Calculated properties

LuScS₂ (space group P4/mmm) was studied in r²SCAN, where its unit-cell volume (4 atoms) equals 74.25 Å³.
Within r²SCAN, skutterudite LaFe₄As₁₂ is found to have a conventional cell volume of 573.2 Å³, a number of formula units Z of 2 and a volume per atom of 16.86 Å³.
Within SG4, PbHg3Te4 (space group P-43m) is found to have a volume of the unit cell (8 atoms) of 300.3 Å³.
Within r2SCAN+rVV10, GaSnTaO6 (space group P6322) is found to have a conventional cell volume (Z = 2) of 197.8 Å³.
AuMnZrS₄ (space group Imma) was studied in PET-OMat-S (machine-learned potential), where its unit cell volume (Z = 4) equals 578.0 Å³.
TaMoCSn (space group Pmm2) was studied in PBEsol, where its cell volume (Z = 1) equals 70.56 Å³ and its volume per atom equals 17.64 Å³.
Within r²SCAN, Y₂PSe (space group P4/mmm) is found to have a unit cell volume (Z = 1) of 93.16 Å³.
LaZn2Sb (space group P4/mmm) was studied in MACE-MPA-0 (machine-learned potential), where its cell volume (Z = 1) equals 96.25 Å³.
Within r²SCAN, Th2RhAu (space group P21/m) is found to have a unit-cell volume of 199.5 Å³ and a number of atoms in the cell of 8.
Within r²SCAN, Ni₃In (space group Pm-3m) is found to have a conventional cell volume of 50.60 Å³, a number of atoms in the cell of 4 and a volume per atom of 12.65 Å³.
Ba₃TiZr₂O₉ (space group P-3m1) was studied in MACE-MPA-0 (machine-learned potential), where its unit-cell volume (15 atoms) equals 219.2 Å³.
SrCdZn₃Se₅ (space group P2₁3) was studied in r2SCAN+rVV10, where its conventional cell volume (Z = 4) equals 988.8 Å³.
Within PET-OMAD-S+D3(BJ) (machine-learned potential), MgCdZn2SeTe3 (space group Pm) is found to have a cell volume V of 224.9 Å³ and a number of formula units Z of 1.
Sr₂CoGa₆ (space group C2/m) was studied in r²SCAN, where its unit cell volume equals 382.9 Å³ and its number of atoms in the cell equals 18.
LaTiNi₂ (space group Amm2) was studied in GAM, where its unit-cell volume (8 atoms) equals 148.4 Å³.
SrRhSn (space group P4/nmm) was studied in r2SCAN+rVV10, where its cell volume V (6 atoms) equals 152.2 Å³.
Ga₃TeS₃ (space group I-43m) was studied in r²SCAN, where its unit cell volume equals 1140 Å³ and its number of atoms in the cell equals 56.
Within PBE, HfGeS (space group P4/nmm) is found to have a conventional cell volume of 105.7 Å³, a number of formula units Z of 2 and a volume per atom of 17.61 Å³.
Within r2SCAN+D3(BJ), Zr₃SeTe₅ (space group P3m1) is found to have a volume of the unit cell (Z = 1) of 269.6 Å³.
NiPt₃Te₈ (space group C2/m) was studied in r2SCAN+rVV10, where its unit cell volume (24 atoms) equals 585.4 Å³.
WBrCl₂ (space group C2/c) was studied in r2SCAN+U+rVV10, where its cell volume V (Z = 4) equals 381.4 Å³.
Within PBEsol, LaZn3Ge (space group Fmm2) is found to have a volume of the conventional unit cell (20 atoms) of 374.1 Å³.
TaAs (space group I4₁md) was studied in PET-OMAD-S (machine-learned potential), where its volume of the unit cell (8 atoms) equals 136.6 Å³.
TiV2Si6 (space group C222) was studied in PET-MAD-S 1.6 (machine-learned potential), where its volume of the unit cell (18 atoms) equals 230.9 Å³.